Simulation summary

Formula  Symmetry  Method  Result
CdGa4Sb4S  R3m  r2SCAN+rVV10  vibrational Helmholtz free energy at 50 K 27 meV atom⁻¹; vibrational Helmholtz free energy at 100 K 22 meV atom⁻¹; vibrational Helmholtz free energy at 298 K -36 meV atom⁻¹; vibrational Helmholtz free energy at 600 K -184 meV atom⁻¹; vibrational Helmholtz free energy at 1000 K -440 meV atom⁻¹
Cu6SnO8  Fm-3m  r2SCAN  vibrational Helmholtz free energy at 50 K 65 meV atom⁻¹; vibrational Helmholtz free energy at 100 K 64 meV atom⁻¹; vibrational Helmholtz free energy at 200 K 55 meV atom⁻¹; vibrational Helmholtz free energy at 298 K 39 meV atom⁻¹; vibrational Helmholtz free energy at 600 K -47 meV atom⁻¹; vibrational Helmholtz free energy at 1000 K -217 meV atom⁻¹
Zn2NBr  Pna21  r2SCAN  vibrational Helmholtz free energy at 50 K 45 meV atom⁻¹; vibrational Helmholtz free energy at 100 K 40 meV atom⁻¹; vibrational Helmholtz free energy at 200 K 19 meV atom⁻¹; vibrational Helmholtz free energy at 298 K -12 meV atom⁻¹; vibrational Helmholtz free energy at 600 K -145 meV atom⁻¹; vibrational Helmholtz free energy at 1000 K -378 meV atom⁻¹
CdI2  R-3m  r2SCAN+rVV10  vibrational Helmholtz free energy at 50 K 12 meV atom⁻¹; vibrational Helmholtz free energy at 100 K 2 meV atom⁻¹; vibrational Helmholtz free energy at 200 K -34 meV atom⁻¹; vibrational Helmholtz free energy at 298 K -83 meV atom⁻¹; vibrational Helmholtz free energy at 600 K -276 meV atom⁻¹; vibrational Helmholtz free energy at 1000 K -592 meV atom⁻¹
C4H4ON2S  P-1  r2SCAN+rVV10  vibrational Helmholtz free energy at 50 K 194 meV atom⁻¹; vibrational Helmholtz free energy at 100 K 193 meV atom⁻¹; vibrational Helmholtz free energy at 200 K 187 meV atom⁻¹; vibrational Helmholtz free energy at 298 K 177 meV atom⁻¹; vibrational Helmholtz free energy at 600 K 126 meV atom⁻¹; vibrational Helmholtz free energy at 1000 K 21 meV atom⁻¹
CaMoSbO6  C2/c  r2SCAN+U  vibrational Helmholtz free energy at 50 K 69 meV atom⁻¹; vibrational Helmholtz free energy at 100 K 67 meV atom⁻¹; vibrational Helmholtz free energy at 200 K 58 meV atom⁻¹; vibrational Helmholtz free energy at 298 K 42 meV atom⁻¹; vibrational Helmholtz free energy at 600 K -43 meV atom⁻¹; vibrational Helmholtz free energy at 1000 K -210 meV atom⁻¹
UH4C8O6  P-1  r2SCAN+rVV10  vibrational Helmholtz free energy at 50 K 164 meV atom⁻¹; vibrational Helmholtz free energy at 100 K 162 meV atom⁻¹; vibrational Helmholtz free energy at 200 K 155 meV atom⁻¹; vibrational Helmholtz free energy at 298 K 144 meV atom⁻¹; vibrational Helmholtz free energy at 600 K 85 meV atom⁻¹; vibrational Helmholtz free energy at 1000 K -34 meV atom⁻¹
Co2GaAl  Fm-3m  r2SCAN  vibrational Helmholtz free energy at 50 K 44 meV atom⁻¹; vibrational Helmholtz free energy at 100 K 43 meV atom⁻¹; vibrational Helmholtz free energy at 200 K 32 meV atom⁻¹; vibrational Helmholtz free energy at 298 K 11 meV atom⁻¹; vibrational Helmholtz free energy at 600 K -93 meV atom⁻¹; vibrational Helmholtz free energy at 1000 K -289 meV atom⁻¹
MnGa2TeO8  Cmmm  r2SCAN+U  vibrational Helmholtz free energy at 50 K 77 meV atom⁻¹; vibrational Helmholtz free energy at 100 K 77 meV atom⁻¹; vibrational Helmholtz free energy at 200 K 70 meV atom⁻¹; vibrational Helmholtz free energy at 298 K 58 meV atom⁻¹; vibrational Helmholtz free energy at 600 K -15 meV atom⁻¹; vibrational Helmholtz free energy at 1000 K -165 meV atom⁻¹
Y2WO6  P2/c  r2SCAN  vibrational Helmholtz free energy at 50 K 68 meV atom⁻¹; vibrational Helmholtz free energy at 100 K 67 meV atom⁻¹; vibrational Helmholtz free energy at 200 K 58 meV atom⁻¹; vibrational Helmholtz free energy at 298 K 42 meV atom⁻¹; vibrational Helmholtz free energy at 600 K -42 meV atom⁻¹; vibrational Helmholtz free energy at 1000 K -208 meV atom⁻¹
MgCd4Se5  R3m  r2SCAN+rVV10  vibrational Helmholtz free energy at 50 K 24 meV atom⁻¹; vibrational Helmholtz free energy at 100 K 17 meV atom⁻¹; vibrational Helmholtz free energy at 200 K -9 meV atom⁻¹; vibrational Helmholtz free energy at 298 K -47 meV atom⁻¹; vibrational Helmholtz free energy at 600 K -206 meV atom⁻¹; vibrational Helmholtz free energy at 1000 K -476 meV atom⁻¹
PdPtS2  Pmmm  r2SCAN  vibrational Helmholtz free energy at 50 K 45 meV atom⁻¹; vibrational Helmholtz free energy at 100 K 41 meV atom⁻¹; vibrational Helmholtz free energy at 200 K 26 meV atom⁻¹; vibrational Helmholtz free energy at 298 K 2 meV atom⁻¹; vibrational Helmholtz free energy at 600 K -113 meV atom⁻¹; vibrational Helmholtz free energy at 1000 K -323 meV atom⁻¹
(CH6N3)(BF4)  R3m  r2SCAN+rVV10  vibrational Helmholtz free energy at 50 K 193 meV atom⁻¹; vibrational Helmholtz free energy at 100 K 191 meV atom⁻¹; vibrational Helmholtz free energy at 200 K 183 meV atom⁻¹; vibrational Helmholtz free energy at 298 K 171 meV atom⁻¹; vibrational Helmholtz free energy at 600 K 110 meV atom⁻¹; vibrational Helmholtz free energy at 1000 K -12 meV atom⁻¹
LiP5  Pna21  r2SCAN  vibrational Helmholtz free energy at 50 K 52 meV atom⁻¹; vibrational Helmholtz free energy at 100 K 50 meV atom⁻¹; vibrational Helmholtz free energy at 200 K 39 meV atom⁻¹; vibrational Helmholtz free energy at 298 K 18 meV atom⁻¹; vibrational Helmholtz free energy at 600 K -82 meV atom⁻¹; vibrational Helmholtz free energy at 1000 K -273 meV atom⁻¹
perite PbBiO2Cl  -  r2SCAN  vibrational Helmholtz free energy at 50 K 38 meV atom⁻¹; vibrational Helmholtz free energy at 100 K 33 meV atom⁻¹; vibrational Helmholtz free energy at 200 K 12 meV atom⁻¹; vibrational Helmholtz free energy at 298 K -18 meV atom⁻¹; vibrational Helmholtz free energy at 600 K -152 meV atom⁻¹; vibrational Helmholtz free energy at 1000 K -387 meV atom⁻¹
WTeSe  P-6m2  r2SCAN+rVV10  vibrational Helmholtz free energy at 50 K 30 meV atom⁻¹; vibrational Helmholtz free energy at 100 K 26 meV atom⁻¹; vibrational Helmholtz free energy at 200 K 7 meV atom⁻¹; vibrational Helmholtz free energy at 298 K -23 meV atom⁻¹; vibrational Helmholtz free energy at 600 K -158 meV atom⁻¹; vibrational Helmholtz free energy at 1000 K -397 meV atom⁻¹
CrB6H16  P-1  r2SCAN+rVV10  vibrational Helmholtz free energy at 50 K 206 meV atom⁻¹; vibrational Helmholtz free energy at 100 K 205 meV atom⁻¹; vibrational Helmholtz free energy at 200 K 201 meV atom⁻¹; vibrational Helmholtz free energy at 298 K 194 meV atom⁻¹; vibrational Helmholtz free energy at 600 K 153 meV atom⁻¹; vibrational Helmholtz free energy at 1000 K 63 meV atom⁻¹
CaMn(SeO4)2  I-4m2  r2SCAN+U  vibrational Helmholtz free energy at 50 K 71 meV atom⁻¹; vibrational Helmholtz free energy at 100 K 68 meV atom⁻¹; vibrational Helmholtz free energy at 200 K 57 meV atom⁻¹; vibrational Helmholtz free energy at 298 K 39 meV atom⁻¹; vibrational Helmholtz free energy at 600 K -53 meV atom⁻¹; vibrational Helmholtz free energy at 1000 K -229 meV atom⁻¹
CaAu2(SO4)4  C2/m  r2SCAN  vibrational Helmholtz free energy at 50 K 93 meV atom⁻¹; vibrational Helmholtz free energy at 100 K 91 meV atom⁻¹; vibrational Helmholtz free energy at 200 K 82 meV atom⁻¹; vibrational Helmholtz free energy at 298 K 67 meV atom⁻¹; vibrational Helmholtz free energy at 600 K -11 meV atom⁻¹; vibrational Helmholtz free energy at 1000 K -165 meV atom⁻¹
Sb2Te2Se  R3m  r2SCAN+rVV10  vibrational Helmholtz free energy at 50 K 15 meV atom⁻¹; vibrational Helmholtz free energy at 100 K 7 meV atom⁻¹; vibrational Helmholtz free energy at 200 K -26 meV atom⁻¹; vibrational Helmholtz free energy at 298 K -70 meV atom⁻¹; vibrational Helmholtz free energy at 600 K -250 meV atom⁻¹; vibrational Helmholtz free energy at 1000 K -550 meV atom⁻¹
YCrO4  I4122  r2SCAN+U  vibrational Helmholtz free energy at 50 K 70 meV atom⁻¹; vibrational Helmholtz free energy at 100 K 69 meV atom⁻¹; vibrational Helmholtz free energy at 200 K 59 meV atom⁻¹; vibrational Helmholtz free energy at 298 K 43 meV atom⁻¹; vibrational Helmholtz free energy at 600 K -43 meV atom⁻¹; vibrational Helmholtz free energy at 1000 K -213 meV atom⁻¹
MgCoCr4O8  F-43m  r2SCAN+U  vibrational Helmholtz free energy at 50 K 77 meV atom⁻¹; vibrational Helmholtz free energy at 100 K 76 meV atom⁻¹; vibrational Helmholtz free energy at 200 K 71 meV atom⁻¹; vibrational Helmholtz free energy at 298 K 60 meV atom⁻¹; vibrational Helmholtz free energy at 600 K -9 meV atom⁻¹; vibrational Helmholtz free energy at 1000 K -155 meV atom⁻¹
CaIn2O4  Pnma  r2SCAN  vibrational Helmholtz free energy at 50 K 57 meV atom⁻¹; vibrational Helmholtz free energy at 100 K 56 meV atom⁻¹; vibrational Helmholtz free energy at 200 K 46 meV atom⁻¹; vibrational Helmholtz free energy at 298 K 28 meV atom⁻¹; vibrational Helmholtz free energy at 600 K -65 meV atom⁻¹; vibrational Helmholtz free energy at 1000 K -245 meV atom⁻¹